| crystal | symmetry | system | functional | remark | result |
|---|---|---|---|---|---|
| cubic La(111) deposited on Zr2N2S(0001) | - | - | r²SCAN+rVV10 | this method failed a lab check: work of separation | work of separation 2.95 J m⁻² |
| intermetallic Fe3Pt | #166 | - | r2SCAN | - | modulus of rigidity (G) 70.9 GPa; modulus of elasticity in tension 190 GPa; Poisson coefficient 0.34; mass density 11.5 g/cm3; bulk modulus under hydrostatic loading 198 GPa; universal anisotropy index A^U 3.3 |
| scandium tungsten nitride ScWN3 | #11 | Nb(W) center | HSE06 | - | E(3+/-) - E_VBM 0.78 eV; E_CBM - E(3+/-) 1.81 eV |
| Ga3AlP2Sb2 | #6 | - | revTPSS | - | calculated E_LUMO − E_HOMO 0.024 eV |
| rock-salt GeAs | - | (311) surface plane | PBEsol | - | work function 4.6 eV |
| Heusler LiAg2Sn | - | - | r2SCAN | - | mass density 7.81 g/cm3; ΔE vs. competing phases 10 meV/atom; crystal binding energy relative to isolated atoms 2.83 eV/atom; total density of states (TDOS) at EF 0.23 per eV per atom |
| lithium calcium niobium oxide Li3Ca2NbO6 | #12 | - | r2SCAN | - | zz component of the Ca electric-field-gradient tensor in its principal axis system 2.27 ×10²¹ V/m²; quadrupole asymmetry parameter for calcium 0.16; magnitude of e²qQ/h at the Ca site 2.24 MHz; highest-frequency Ca NQR line 0.478 MHz; zz component of the Nb electric-field-gradient tensor in its principal axis system 1.89 ×10²¹ V/m²; quadrupole asymmetry parameter for niobium 0.61 |
| cobalt manganese sulfide Co5MnS8 | #216 | - | r2SCAN | - | magnetic polarization J 0.11 T |
| copper tin phosphide Cu4SnP10 | #160 | 600 K | r2SCAN | - | 50% quantile of the κL-weighted phonon frequency distribution 116 cm-1; 90% quantile of the κL-weighted phonon frequency distribution 176 cm-1 |
| sodium scandium titanium selenide Na2ScTiSe4 | #10 | - | PBEsol+DMFT | - | largest screened d-shell local moment in the paramagnetic phase 0.910 μ_B; highest instantaneous on-site magnetic moment of the d electrons 1.518 μ_B; quasiparticle mass enhancement 2.754 |
| yttrium aluminum carbide Y3AlC3 | #51 | - | r2SCAN | - | phonon energy at which the cumulative resistivity at 77 K reaches 50% of its total 15 meV |
| Ca3PbGe2O8 | #5 | - | r2SCAN | - | transverse acoustic velocity vT in polycrystalline form 2.665 km/s; Debye characteristic temperature from elastic data 365.2 K |
| La8O5N3 | #166 | - | r2SCAN | - | density of states at the Fermi level 0.29 per eV per atom |
| intermetallic Pd3Pt3Zn2 | #47 | - | r2SCAN | - | dNN(Pd–Pt) 2.74 Å; dNN(Pd–Zn) 2.74 Å |
| gadolinium indium oxide GdInO3 | #164 | superlattice with 2/2 periodicity | r2SCAN | - | magnetic moment per atom 1.4 μB per atom |
| ZnCr2GeO6 | R3 | - | r²SCAN+U | - | bulk modulus B 218 GPa |
| intermetallic Zr2Co3Ru | #194 | - | r2SCAN | - | bulk modulus B 171 GPa |
| manganese zinc antimonide Mn2Zn3Sb4 | #164 | - | r²SCAN+rVV10 | - | maximum local moment m_max 4.14 μ_B; magnetic polarization J 0.49 T; absolute value of the spin polarization at EF 67 %; E(lowest non-FM order) − E(FM) 32 meV per magnetic atom |
| GaC3H7S2 | #2 | - | r²SCAN+rVV10 | - | me* 0.80 m_e |
| Lu2Si2O7 | Fd-3m | (110) surface, against: GaAs | HSE06, as a correction to r²SCAN | - | HSE06 depth of the valence band maximum below the vacuum level 7.09 eV; surface EA (HSE06) 0.11 eV |
| intermetallic Y3Au2Al3 | #189 | - | r2SCAN | - | 4d orbital population per Y atom (occupied states) 2.1; centroid of the occupied Y 4d PDOS (EF = 0) -2.42 eV; 5d orbital population per Au atom (occupied states) 9.5; centroid of the occupied Au 5d PDOS (EF = 0) -5.44 eV; 3p orbital population per Al atom (occupied states) 2.3; centroid of the occupied Al 3p PDOS (EF = 0) -2.36 eV |
| NiSi/Si(001) metal-semiconductor junction, with H segregated at the interface | - | - | r²SCAN with HSE06 band edges | this method failed its lab check | electron Schottky barrier 0.60 eV; hole Schottky barrier 0.52 eV |
| cobalt ruthenium gallium carbide Co2RuGaC | #123 | - | r2SCAN | - | logarithmic volume derivative of the magnetic moment 2.32; bulk modulus under hydrostatic loading 224 GPa |
| Bi2WO4(TeO3)2 | C2/c | - | r²SCAN+rVV10 | without LO-TO splitting | highest phonon wavenumber at q = 0 (without LO–TO splitting) 892 cm-1 |